r²SCAN+rVV10 gives Tl2(C3H6)(B12H12) (space group P3) a net moment per formula unit of 0.00 μB.

DFT-r2SCAN predicts that rhombohedral Cs$_2$Cu$_3$F$_{12}$Zr (space group #166) has a net moment per formula unit of 1.00 μB.

r²SCANh predicts that CrRuO4 (space group Cmmm) has a net moment per formula unit of 0.00 μB.

DFT-r2SCAN gives hexagonal B$_3$Rh$_2$Ru (space group #194) a net moment per formula unit of 0.00 μB.